Simulation summary

R-3m PdCoO2(01-12) on P42/mnm GeO2(110) by r2SCAN+rVV10 with HSE06 band edges (remark: this method failed a lab check: a barrier's change between two metals on one substrate) -> n-SBH 0.264 eV, p-SBH 3.49 eV
C₄H₁₂F₆N₁₀Si (P1̄, triclinic) by r2SCAN+rVV10 -> hole effective mass at 10° from the normal to the bc plane 2.1 m0, m_h* at 14° from [011̄] 6.1 m0, m_h* at 15° from [011] 14 m0